DFT results

With r2SCAN meta-GGA, we obtain for Sc2Zn3Al3 in Pmmm a dNN(Sc–Zn) of 2.86 Å, a dNN(Zn–Al) of 2.86 Å and a distance between nearest aluminum atoms of 2.87 Å.
Calculations on CsErMnBr6 in P312 with r2SCAN+U+rVV10 yield a dNN(Mn–Br) of 2.70 Å, a dNN(Er–Br) of 2.76 Å and a dNN(Cs–Br) of 3.56 Å.
Calculations on MnIn2VCl6 in P-1 with r2SCAN+U yield a dNN(V–Cl) of 2.50 Å, a dNN(Mn–Cl) of 2.52 Å and a dNN(In–Cl) of 3.24 Å.
With r2SCAN meta-GGA, we obtain for Zr5SbP2 in I4/mcm a dNN(Zr–P) of 2.65 Å and a dNN(Zr–Sb) of 3.00 Å.